First-principles data

TiZrPb2O6 (space group P4mm) was studied in MACE-MPA-0 (machine-learned potential), where its unit cell volume equals 143.1 Å³ and its number of atoms in the cell equals 10.
ZnFe2ReO6 (space group R3) was studied in r2SCAN, where its unit cell volume (hexagonal axes, 30 atoms) equals 315.0 Å³ and its volume per atom equals 10.50 Å³.
Within PBEsol, AlGaAs2 (space group P3m1) is found to have a conventional cell volume of 91.01 Å³ and a number of formula units Z of 1.
In3BN2P2 (space group P3m1) was studied in r2SCAN, where its cell volume V (Z = 1) equals 136.5 Å³.
In2CdGeAs4 (space group I-42m) was studied in PBEsol, where its volume of the conventional unit cell (Z = 2) equals 425.1 Å³ and its volume per atom equals 26.57 Å³.
In2Ga3As4Bi (space group F222) was studied in PBEsol, where its cell volume (Z = 4) equals 1066 Å³.
Within PBEsol, wurtzite InAs is found to have a unit cell volume of 112.2 Å³ and a number of atoms in the cell of 4.
La4SbO3SeF (space group P2) was studied in r2SCAN, where its cell volume (10 atoms) equals 214.6 Å³.
Within PET-OMat-S (machine-learned potential), CdO (space group Fm-3m) is found to have a cell volume of 109.5 Å³ and a number of atoms in the cell of 8.
Within r2SCAN, ZnSiSb2 (space group I-42d) is found to have a cell volume of 439.4 Å³ and a number of atoms in the cell of 16.
Ga5P3As2 (space group Cm) was studied in PBEsol, where its unit cell volume equals 421.3 Å³ and its number of atoms in the cell equals 20.
B1 AlN was studied in MACE-MPA-0+D3(BJ) (machine-learned potential), where its unit cell volume equals 64.48 Å³, its number of atoms in the cell equals 8 and its volume per atom equals 8.060 Å³.
In5P2As2Sb (space group R3m) was studied in GFN1-xTB (tight binding), where its conventional cell volume (hexagonal axes) equals 856.3 Å³, its number of formula units Z equals 3 and its volume per atom equals 28.54 Å³.
Within r2SCAN, Rb2HgO2 (space group I4/mmm) is found to have a volume of the unit cell (10 atoms) of 243.6 Å³.
Within LDA, IF3 (space group Cmc2_1) (remark: doubtful) is found to have a unit cell volume (16 atoms) of 250.0 Å³ and a volume per atom of 15.63 Å³.
AlInSc2N4 (space group P4mm) was studied in BEEF-vdW, where its conventional cell volume equals 90.75 Å³ and its number of formula units Z equals 1.
Within PBEsol, HgCdTe2 (space group P-4m2) is found to have a unit-cell volume of 137.7 Å³ and a number of formula units Z of 1.
Mo2BaKO6 (space group F-43m) was studied in r2SCAN+U, where its unit-cell volume (40 atoms) equals 522.4 Å³.
Within r2SCAN, MoTa15ThBa7O48 (space group P3) is found to have a volume of the conventional unit cell of 1100 Å³, a number of formula units Z of 1 and a volume per atom of 15.28 Å³.
AlZnCuAg (space group F-43m) was studied in PET-OMat-S (machine-learned potential), where its unit-cell volume equals 235.2 Å³ and its number of atoms in the cell equals 16.
Within PET-MAD-S 1.6 (machine-learned potential), Zn2MgSeTe2 (space group P3m1) is found to have a cell volume (6 atoms) of 168.3 Å³.
Within HSEsol, PbBr2 (space group P2_1/m) is found to have a cell volume V (Z = 2) of 197.0 Å³.
Al4Mg4CaSrN8 (space group P1) was studied in PET-OMAD-S (machine-learned potential), where its volume of the conventional unit cell equals 218.9 Å³, its number of formula units Z equals 1 and its volume per atom equals 12.16 Å³.
Within OFR2, Bi2O2Se (space group I4/mmm) is found to have a volume of the unit cell (Z = 2) of 182.6 Å³.
HgCu2SiSe4 (space group I-42m) was studied in PET-MAD-S 1.6 (machine-learned potential), where its volume of the unit cell equals 361.0 Å³ and its number of formula units Z equals 2.
LaOBr (space group P4/nmm) was studied in vdW-DF3-opt2, where its volume of the conventional unit cell equals 125.9 Å³ and its number of formula units Z equals 2.
Sn3Si7 (space group R3m) was studied in PBEsol, where its unit cell volume (hexagonal axes) equals 721.3 Å³ and its number of formula units Z equals 3.
Ag2Ba2Te3 (space group R-3m) was studied in r2SCAN, where its volume of the conventional unit cell (hexagonal axes) equals 733.5 Å³ and its number of atoms in the cell equals 21.
MgEu9B20O41S2 (space group P6_3/m) was studied in revPBE, where its volume of the unit cell (Z = 2) equals 1564 Å³ and its volume per atom equals 10.71 Å³.
MoScAc2O6 (space group P2_1/c) was studied in r2SCAN+U, where its unit cell volume (20 atoms) equals 280.0 Å³ and its volume per atom equals 14.00 Å³.
Within PBEsol, β-Cr2N is found to have a unit-cell volume (Z = 3) of 84.06 Å³ and a volume per atom of 9.340 Å³.
Within PBEsol, beta-LiAl (space group Fd-3m) is found to have a cell volume V of 254.3 Å³ and a number of formula units Z of 8.